Calculated properties

tetragonal Ir4PtGa5 (P4/mmm) by r2SCAN meta-GGA => reflectance at 450 nm 41 %, reflectance at 550 nm 49 %, reflectance at 633 nm 55 %, reflectance at 650 nm 56 %
monoclinic BaIr2As2 (C2/c) by r2SCAN meta-GGA => reflectance at 450 nm 41 %, reflectance at 550 nm 41 %, reflectance at 633 nm 45 %, reflectance at 650 nm 46 %
tetragonal MgRu2Sn2 (P4/mbm) by r2SCAN meta-GGA => reflectance at 450 nm 37 %, reflectance at 550 nm 48 %, reflectance at 633 nm 50 %, reflectance at 650 nm 50 %
hexagonal Sc3Zr3RhTe2 (P-62m) by r2SCAN meta-GGA => reflectance at 450 nm 48 %, reflectance at 550 nm 54 %, reflectance at 633 nm 56 %, reflectance at 650 nm 57 %
orthorhombic Cu2PS3 (Imm2) by r2SCAN meta-GGA => reflectance at 450 nm 33 %, reflectance at 550 nm 26 %, reflectance at 633 nm 31 %, reflectance at 650 nm 32 %
MgPd2Zn (P4/mmm) by r2SCAN meta-GGA => reflectance at 450 nm 50 %, reflectance at 550 nm 58 %, reflectance at 633 nm 65 %, reflectance at 650 nm 66 %
Zr4InC2 (R-3m) by r2SCAN meta-GGA => reflectance at 450 nm 44 %, reflectance at 550 nm 45 %, reflectance at 633 nm 51 %, reflectance at 650 nm 52 %
cubic Ba4Bi3ScO12 (Im-3m) by r2SCAN meta-GGA => reflectance at 450 nm 14 %, reflectance at 550 nm 20 %, reflectance at 633 nm 18 %, reflectance at 650 nm 18 %
tetragonal ordered LaNi2Ge1.5Si0.5 (P-4m2) by r2SCAN meta-GGA => reflectance at 450 nm 39 %, reflectance at 550 nm 47 %, reflectance at 633 nm 44 %, reflectance at 650 nm 46 %
hexagonal SrFe2Rh3 (P6/mmm) by r2SCAN meta-GGA => reflectance at 450 nm 62 %, reflectance at 550 nm 64 %, reflectance at 633 nm 62 %, reflectance at 650 nm 62 %
tetragonal ScZr2Cu (P4mm) by r2SCAN meta-GGA => reflectance at 450 nm 54 %, reflectance at 550 nm 55 %, reflectance at 633 nm 59 %, reflectance at 650 nm 60 %
rhombohedral La2BiTe (R-3m) by r2SCAN+rVV10 => reflectance at 450 nm 35 %, reflectance at 550 nm 31 %, reflectance at 633 nm 31 %, reflectance at 650 nm 30 %
LaYbOs2Si2 (P4mm) by r2SCAN meta-GGA => reflectance at 450 nm 43 %, reflectance at 550 nm 44 %, reflectance at 633 nm 45 %, reflectance at 650 nm 45 %
tetragonal Ni2FeAl (I4/mmm) by r2SCAN meta-GGA => reflectance at 450 nm 59 %, reflectance at 550 nm 54 %, reflectance at 633 nm 46 %, reflectance at 650 nm 43 %
La2Mg3Pt2Al (Cm) by r2SCAN meta-GGA => reflectance at 450 nm 55 %, reflectance at 550 nm 57 %, reflectance at 633 nm 56 %, reflectance at 650 nm 56 %
monoclinic CaYIrGe2 (C2/m) by r2SCAN meta-GGA => reflectance at 450 nm 44 %, reflectance at 550 nm 43 %, reflectance at 633 nm 43 %, reflectance at 650 nm 44 %